compound	symmetry	theory	result
MoSi	Pm-3m	TM	density of states within about 0.2 eV of the Fermi energy 1.171 states/eV per atom; Fermi-surface average of v<sub>F</sub> 4.356 10⁵ m/s
La2InGe2	P4/mbm	DFT (r2SCAN)	% change in a per 1% change in cell volume 0.41; Δc/c (%) per 1% ΔV/V 0.18